DFT results

1. nickel carbonate (space group Pnma): r2SCAN+U shifted to the HSE06 gap refractive index extrapolated to infinite wavelength 1.80, high-frequency relative permittivity 3.23, refractive index at 589 nm 1.82, Δn(λ → ∞) 0.170, Δn(589 nm) 0.183, Abbe number 45; vs measured: NiCO3 (calcite type, R-3c): refractive index = 1.721 (at 589 nm, along c)